Calculated properties

When trirutile CrO6Ta2 (space group P42/mnm, #136) is calculated with DFT-r2SCAN, the net moment per formula unit is 0.00 μB.
We ran r2SCAN+rVV10 on FrCoAmS3 (space group Cmcm) and found that its net moment per formula unit is 0.00 μB.
We ran DFT-r2SCAN on Cs2CaHfO4 (space group I-4) and found that its net moment per formula unit is 0.00 μB.
When CdCsP (space group P-6m2, #187) is calculated with DFT-HSE06, the net moment per formula unit is 0.00 μB.